Computed values

monoclinic VScO4 (P2/c), -1.6% [010] uniaxial strain; r²SCAN; lowest zone-centre optic mode frequency (negative when imaginary) 106.6 cm-1; relative permittivity ε_r (electronic contribution, averaged over directions) 6.068; direction-averaged n(0) 2.463
triclinic BaAs2F12 (P1), Si atom occupying an As lattice site, 1a site at (0.9, 0.67, 0.74); r²SCAN+rVV10 with HSE06 band edges (remark: further charges may be stable); (0/-) CTL above the VBM 4.38 eV; (0/-) CTL below the CBM 3.67 eV
LaIr2B2 (Fddd); r²SCAN; % change in a per 1% change in cell volume 0.39; per cent change in b-axis length for a unit-cell volume change of 1 per cent 0.28; Δc/c_0 in percent at a ΔV/V_0 of 1% 0.33
monoclinic Al4Sc2Ba6O15 (P2/c); r²SCAN; density of states effective mass for electrons 0.80 m₀; effective density of states in the conduction band at 300 K 1.8e+19 cm⁻³; energy separation between the two lowest conduction bands 0.00 eV; hole eff. mass 3.4 m₀; m*_DOS,h 4.5 m₀; hole effective density of states (Nv) at 300 K 2.4e+20 cm⁻³
monoclinic Ni2RaS4 (P2_1/m); r²SCAN; E_f -0.96 eV/atom
trigonal V2MgAg2BaO8 (P-3), Ba monovacancy; r²SCAN with HSE06 band edges (remark: further charges may be stable); (-/2-) CTL above the VBM 1.14 eV; (-/2-) CTL below the CBM 3.29 eV
orthorhombic Co2Sc6Sb (Immm); r²SCAN; net spin moment 0.00 μB per atom
monoclinic Ag3AcF8 (Cm); r²SCAN; volume 16.8 Å³/atom
trigonal Ba2SrTe3 (P-3m1); mTASK; calculated band gap 3.40 eV
MoNbTe4, freestanding sheet; optB88-vdW; work function Φ 5.09 eV
cubic Sn2Mg7Sb2 (Fd-3m), temperature: 300, bands: hse06, carriers: electrons, doping: 19; AMSET without the carriers' screening of phonons (r²SCAN's bands fitted to HSE06's, with spin-orbit coupling); S (AMSET, n_e = 10¹⁹ cm⁻³, T = 300 K) -181 uV/K; peak n-type thermoelectric power factor S²σ at 300 K from AMSET 7.7 μW/(cm K²); AMSET-calculated best-axis power factor (PF) at 300 K, maximized over electron concentration 7.7 μW/(cm K²); ratio of the maximum n-type power factor along the best axis to the worst-axis power factor at the same carrier concentration (AMSET, 300 K) 1.0; peak n-type ZT at 300 K with an assumed lattice thermal conductivity 0.19
trigonal AgSbF6 (P-31c); r²SCAN; occupation n_2p per F atom 5.6; band center ε_2p − E_VBM of occupied F states -4.28 eV
tetragonal GaZn3Rh4 (P4/mmm); r²SCAN; elastic shear modulus 91.7 GPa; tensile modulus 239 GPa; Poisson's ratio (μ) 0.30; calculated density 10.6 g/cc; bulk modulus B 202 GPa; Ranganathan–Ostoja-Starzewski anisotropy index 0.33
tetragonal CrFeCuS4 (P4_122); r²SCAN; average Bader charge of Cu 0.61 e; average Bader charge of Fe 1.09 e; average Bader charge of Cr 1.39 e; average Bader charge of S -0.77 e
orthorhombic BaCl2O8 (Fddd); r²SCAN; B/G 2.58; speed of sound (longitudinal) 4.10 km/s; shear sound velocity 2.07 km/s; average sound velocity 2.32 km/s; Debye temperature 287 K; lower limit of lattice thermal conductivity 0.79 W m-1 K-1
MgHgSn2As4 (I-4), As vacancy, in the growth that favours it most; r²SCAN+rVV10 with HSE06 band edges (remark: further charges may be stable); formation energy (charge +1, Fermi level at VBM) 1.67 eV; formation energy (charge 0, Fermi level at VBM) 1.65 eV; formation energy (charge -1, Fermi level at VBM) 2.10 eV
Cr2Ru5Rh5 (P4mm), P4mm order with 62% unlike pairs; SevenNet-0 (machine-learned potential) (remark: without LO-TO splitting); highest optical phonon frequency at Γ 247 cm-1
Sr2Fe2OSe2F2 (I4/mmm), at 12 GPa; r²SCAN (remark: doubtful: two programs disagree under PBEsol); density of states N(E) averaged over approximately E_F ± 0.2 eV 0.238 states/eV per atom; spin polarization near the Fermi level -86.30 %
orthorhombic GaLaN (Cmcm); r²SCAN; real part of the dielectric function at 633 nm 4.3; imaginary relative permittivity (2nk) at 633 nm 7.9
orthorhombic ZnMg2S3 (Fdd2); G0W0 with spin-orbit coupling; calculated band gap 4.83 eV
orthorhombic KHgC2N2I (Cmcm); r²SCAN+rVV10; single-crystal elastic constant C11 27.2 GPa; single-crystal elastic constant C12 14.0 GPa; single-crystal elastic constant C13 17.0 GPa; single-crystal elastic constant C22 26.0 GPa; single-crystal elastic constant C23 14.3 GPa; single-crystal elastic constant C33 25.3 GPa
tetragonal Pt3ZrLa2Si4 (P-4m2); r²SCAN; small-sphere absorption in water over the 400–700 nm range 16 μm²/μm³; small-sphere absorption in water over the 700–1350 nm range 5.8 μm²/μm³
HfTi2PdNi3Sb4 (Pm); GGA-PBEsol; E_f -0.52 eV/atom
SrAuO2 (C2/m); r²SCAN shifted to the HSE06 gap; direct absorption onset at α = 1 μm⁻¹ 3.02 eV; calculated excess of the optical onset over the energy gap 0.14 eV; direct absorption onset at α = 10 μm⁻¹ 3.13 eV; α_dir(589 nm) 0.00 per μm; ideal solar cell efficiency for a 0.5 μm thick absorber with direct absorption only 4.4 %